Computed values

K8O4Br in C2/m by hybrid DFT (HSE06) → calculated band gap in one spin channel 1.81 eV
CaFe4O12Sr3 in Amm2 by hybrid DFT (HSE06) → calculated band gap in one spin channel 1.98 eV
FeIrO4 in P2/c by hybrid DFT (HSE06) → calculated band gap in one spin channel 1.99 eV
AlBa2IrO6 in Fm-3m by hybrid DFT (HSE06) → calculated band gap in one spin channel 3.03 eV
Al3LaO12Sr3Ta in Amm2 by hybrid DFT (HSE06) → calculated band gap in one spin channel 4.62 eV
BiF12K6 in R-3 by hybrid DFT (HSE06) → calculated band gap in one spin channel 3.22 eV
MgO8RbS2 in P-3 by hybrid DFT (HSE06) → calculated band gap in one spin channel 8.23 eV
Ba3CmSe7 in Imm2 by hybrid DFT (HSE06) → calculated band gap in one spin channel 1.99 eV
cubic O3RuSr in Pm-3m by hybrid DFT (HSE06) → calculated band gap in one spin channel 1.41 eV
NaO8Ru2Sr in I-4 by hybrid DFT (HSE06) → calculated band gap in one spin channel 2.95 eV
Cl7Cu5 in P-1 by hybrid DFT (HSE06) → calculated band gap in one spin channel 3.73 eV
Ba3Fe2HfO9 in P-3m1 by hybrid DFT (HSE06) → calculated band gap in one spin channel 2.59 eV
Am4Br4O3 in Pmm2 by hybrid DFT (HSE06) → calculated band gap in one spin channel 4.47 eV
AgIn4MnS8 in R3m by hybrid DFT (HSE06) → calculated band gap in one spin channel 1.49 eV
F12KNa4Pd3 in Im-3 by hybrid DFT (HSE06) → calculated band gap in one spin channel 4.45 eV
Ag3Mn4O12Zr in Im-3 by hybrid DFT (HSE06) → calculated band gap in one spin channel 3.48 eV
orthorhombic CoSe2 in Pnnm by hybrid DFT (HSE06) → calculated band gap in one spin channel 2.00 eV
AgMn3Cr8S16 in R3m by hybrid DFT (HSE06) → calculated band gap in one spin channel 2.67 eV
EuF6Na2 in Amm2 by hybrid DFT (HSE06) → calculated band gap in one spin channel 9.07 eV
K2Co3AcF12 in R-3 by hybrid DFT (HSE06) → calculated band gap in one spin channel 6.95 eV
CuF12Ni3Rb2 in R-3m by hybrid DFT (HSE06) → calculated band gap in one spin channel 5.78 eV
SrBiMn2O6 in I4mm by hybrid DFT (HSE06) → calculated band gap in one spin channel 4.06 eV
Ni2O6ScSn in R3 by hybrid DFT (HSE06) → calculated band gap in one spin channel 5.02 eV
YbNb(BO3)2 in R-3 by hybrid DFT (HSE06) → calculated band gap in one spin channel 5.95 eV